DFT results

Task: estimate the r²SCAN result for Pt₇Sb [Fm3̄m, #225].
Answer: unscreened plasma frequency 3.71 eV, Fermi-surface rms average of v_F 2.60 ×10⁵ m/s and ρ_0λ product 10.4 ×10⁻¹⁶ Ω m²

Task: estimate the r²SCAN result for Ti12PdIn3 [P4/mmm].
Answer: cell volume per atom 18.0 Å³/atom

Task: estimate the r2SCAN+rVV10 with HSE06 band edges result for the point defect Li_Zn in CdZnSe₂ [Pmn2₁, #31] (Δμ at the growth limit of lowest defect ΔH_f).
Answer: defect formation energy ΔH_D,q (q = 0, E_F = E_V) 0.88 eV and defect formation energy ΔH_D,q (q = -1, E_F = E_V) 0.95 eV

Q: What does HSE06 give for Ga₂MoWO₈F₂ [P4̄m2, #115] (+0.8% uniaxial deformation along [100])?
A: The computed band gap is 4.82 eV.

Task: estimate the r2SCAN+rVV10 result for C₈H₂₂I₆N₂ [P1̄, #2].
Answer: single-crystal elastic constant C45 -1.4 GPa, single-crystal elastic constant C46 -1.5 GPa and single-crystal elastic constant C56 -1.1 GPa

Q: What does r²SCAN give for MgTa₂N₄ [Cmcm, #63]?
A: The unsigned quadrupole coupling constant (QCC) of Ta is 724 MHz and the highest pure quadrupole resonance frequency of tantalum is 148 MHz.

Q: What does r²SCAN give for CaYNi [Cmcm, #63]?
A: The cell volume per atom is 27.2 Å³/atom.

Task: estimate the PBEsol result for CaPbSn4 [Immm].
Answer: formation enthalpy -0.28 eV/atom

Task: estimate the r2SCAN+rVV10 result for MgCdSe₂ [P3m1, #156].
Answer: cell volume per atom 24.5 Å³/atom

Task: estimate the r²SCAN result for CsGdW₂O₈ [P3̄m1, #164].
Answer: nearest-neighbour W–O distance 1.74 Å, nearest-neighbour Gd–O distance 2.28 Å and nearest-neighbour Cs–O distance 3.27 Å

Task: estimate the mBEEF result for the point defect Br_O (site 4 of 4) in BaH₂I₂O₇ [C2/c, #15] (1-in-14 replacement).
Answer: largest local magnetic moment (spin contribution) 0.369 Bohr magnetons

Task: estimate the r²SCAN result for Mg₃InGaSn₃Sb₈ [P4̄, #81].
Answer: elastic shear modulus 20 GPa and Young's modulus E 52 GPa

Q: What does r²SCAN give for V₅Mn₄Pd [P4/mmm, #123]?
A: The net magnetization is 0.11 μB per atom.

Task: estimate the r²SCAN result for Fr₂Tl₂I₃Br [Pm, #6] (uniaxial [001] strain of +2%, laterally clamped).
Answer: lowest optical phonon frequency at Γ (imaginary shown as negative) 12.99 cm-1

Task: estimate the r²SCAN result for Ti₃Cu₂In₃ [P6̄2m, #189].
Answer: nearest-neighbour Ti–Cu distance 2.66 Å and nearest-neighbour Cu–In distance 2.77 Å

Task: estimate the r2SCAN+rVV10 with HSE06 band edges result for the point defect Seᵢ in Sc₂TeSe₂ [Immm, #71] (Δμ at the growth limit of lowest defect ΔH_f) (remark: further charges may be stable).
Answer: defect formation energy E^f for a mid-gap Fermi level 1.26 eV

Task: estimate the r2SCAN+rVV10 result for Mg₄Te₃S [Amm2, #38].
Answer: formation enthalpy -1.11 eV/atom

Q: What does r²SCAN give for Y₂Au [Pnma, #62] (remark: metallic, and in good metals electrons carry most of the heat)?
A: The electronic thermal conductivity from the Wiedemann–Franz law at 300 K is 7.7 W m-1 K-1, the bulk modulus divided by modulus of rigidity is 2.73, the speed of sound (longitudinal) is 3.56 km/s, the shear-wave speed c_s is 1.76 km/s, the Debye sound velocity v_D is 1.98 km/s, the Debye temperature θ_D is 198 K and the lower limit of lattice thermal conductivity is 0.44 W m-1 K-1.

Q: What does r²SCAN give for NiRhAl₂ [Pmma, #51] (remark: metallic, and in good metals electrons carry most of the heat)?
A: The electronic contribution to the thermal conductivity (WF law, PBEsol, 300 K) is 73 W m-1 K-1, the bulk modulus divided by modulus of rigidity is 2.88, the speed of sound (longitudinal) is 6.31 km/s, the shear-wave speed c_s is 3.07 km/s, the Debye sound velocity v_D is 3.45 km/s, the Debye temperature θ_D is 442 K and the lower limit of lattice thermal conductivity is 1.3 W m-1 K-1.

Q: What does r²SCAN give for the (211) surface of YNi4As2 [P42/mnm] (ending in Ni over NiAs)?
A: The shift of the outer Ni atoms toward the vacuum, relative to the slab midplane is -0.30 Å.

Q: What does r²SCAN give for LiGeBO4 [I-4]?
A: The rms vibrational amplitude of lithium along a single axis at T = 0 K is 0.083 Å, the rms vibrational amplitude of germanium along a single axis at T = 0 K is 0.035 Å, the rms vibrational amplitude of boron along a single axis at T = 0 K is 0.050 Å and the rms vibrational amplitude of oxygen along a single axis at T = 0 K is 0.053 Å.

Task: estimate the PBEsol result for Co2AlSi [P4/mmm].
Answer: elastic constant C12 103.0 GPa, elastic constant C13 164.1 GPa, elastic constant C33 324.1 GPa, elastic constant C44 141.5 GPa, largest local magnetic moment (spin contribution) 0.592 Bohr magnetons and polycrystalline Poisson's ratio ν (Hill average) 0.276

Q: What does r2SCAN shifted to the HSE06 gap give for Li₂PbCl₄ [I4̄2d, #122]?
A: The n(E ⊥ c) at 589 nm is 1.93 and the n_c(589 nm) is 1.88.

Q: What does r²SCAN give for ZrTi₂Si [I4/mmm, #139]?
A: The crystal density is 4.98 g/cm3, the energy above the convex hull of competing phases is 118 meV atom⁻¹, the cohesive energy is 5.44 eV/atom and the density of states at the Fermi level is 0.77 per eV per atom.

Task: estimate the r²SCAN result for La₂Pd₄GeAs₃ [P4̄m2, #115].
Answer: As 4p PDOS at E_F (states/eV/As atom) 0.35

Q: What does HSE06 give for a neutral K interstitial in KCdSbCl6 [P312] (27-atom cell) (remark: doubtful: two programs disagree under PBEsol)?
A: The computed maximum bandgap in the neighbourhood of the Fermi energy is 2.649 eV, the computed energy separation between the highest filled and lowest empty states is 1.657 eV, the total spin moment m_s of the cell is 1 Bohr magnetons and the largest local magnetic moment (spin contribution) is 0.485 Bohr magnetons.

Task: estimate the r2SCAN+U result for SrLaMnSbO6 [Pc].
Answer: elastic shear modulus 64.1 GPa, Young's modulus E 167 GPa, transverse contraction ratio 0.30, crystal density 6.25 g/cm3, bulk modulus (K) 142 GPa and universal elastic anisotropy (A_U) 0.13

Task: estimate the r2SCAN+rVV10 result for Fm-3m Pt(110) on Pcca BiGaO3(001), fit 2.
Answer: shortest nearest-neighbor distance across the interface 1.99 Å and interfacial dipole energy -0.374 eV

Q: What does r²SCAN give for VFeF₆ [R3̄, #148] (ε_biax = -1% in the (0001) plane)?
A: The lowest optical phonon frequency at Γ (imaginary shown as negative) is 126.5 cm-1.

Q: What does r²SCAN give for Li₂TaO₃ [Fddd, #70]?
A: The average volume of lithium atoms by Bader partitioning is 3.0 Å3, the average volume of tantalum atoms by Bader partitioning is 10.2 Å3 and the average volume of oxygen atoms by Bader partitioning is 13.7 Å3.

Q: What does r²SCAN give for SrMgAu [P4/nmm, #129]?
A: The R at λ = 450 nm is 68 %, the R at λ = 550 nm is 67 %, the R at λ = 633 nm is 69 % and the R at λ = 650 nm is 68 %.

Task: estimate the r2SCAN+rVV10 with HSE06 band edges result for the point defect Co_In in In₂Te₂Se [Cc, #9] (site 4a: 0.05 0.26 0.51).
Answer: number of unpaired electrons (q = 0) 4 and number of unpaired electrons (q = -1) 3